Simulation summary

According to DFT (r2SCAN), orthorhombic CoGe₂ (cobalt digermanide) [No. 64] has a cell volume of 338.9 Å³ and a number of formula units Z of 8.
At the r2SCAN+rVV10+SOC level, rhombohedral CaMgTl₂Cl₆ [No. 148] shows a volume of the unit cell (hexagonal axes) of 790.2 Å³, a number of formula units Z of 3 and a volume per atom of 26.34 Å³.
According to hybrid DFT (HSE06), hexagonal Ba₄Nb₂O₉ [No. 176] has a conventional cell volume of 528.9 Å³ and a number of atoms in the cell of 30.
At the r2SCAN+rVV10 level, monoclinic La₆Ge₂I₅Br₂ [No. 12] shows a conventional cell volume (Z = 2) of 1109 Å³.
According to DFT (r2SCAN), triclinic Cu₃(AsO₄)₂ (copper(II) arsenate) [No. 2] has a volume of the unit cell (13 atoms) of 154.3 Å³.
According to PBE+U, tetragonal Cu₂MnHfF₈ [No. 82] has a conventional cell volume of 299.8 Å³ and a number of atoms in the cell of 24.
According to DFT (r2SCAN), tetragonal Mg₂Rh [No. 139] has a volume of the unit cell (6 atoms) of 101.0 Å³ and a volume per atom of 16.83 Å³.
At the r2SCANh level, perovskite cesium calcium chloride shows a volume of the conventional unit cell of 158.1 Å³, a number of atoms in the cell of 5 and a volume per atom of 31.62 Å³.
According to DFT (r2SCAN), monoclinic Pd₂SnAs [No. 14] has a unit cell volume of 294.4 Å³, a number of formula units Z of 4 and a volume per atom of 18.40 Å³.
According to MACE-MPA-0 (machine-learned potential), cubic ZrCo₂ [No. 227] has a conventional cell volume (24 atoms) of 333.3 Å³.
According to rev-vdW-DF2, orthorhombic HgH₂ (mercury dihydride) [No. 36] has a unit cell volume (Z = 4) of 207.5 Å³.
At the DFT (r2SCAN) level, orthorhombic Cs₈AlO₄ [No. 72] shows a unit cell volume (52 atoms) of 2615 Å³ and a volume per atom of 50.28 Å³.
At the DFT (r2SCAN) level, monoclinic CaLa₅Ir₄ [No. 12] shows a unit cell volume (20 atoms) of 534.8 Å³.
At the DFT (r2SCAN) level, tetragonal TiRhPt₆BeSi [No. 107] shows a unit cell volume of 291.4 Å³ and a number of formula units Z of 2.
According to DFT (r2SCAN), orthorhombic Ti₄AlSiN₂ [No. 59] has a unit cell volume (16 atoms) of 201.4 Å³ and a volume per atom of 12.59 Å³.
According to DFT (r2SCAN), hexagonal LaCu₂ [No. 191] has a cell volume (Z = 1) of 61.92 Å³.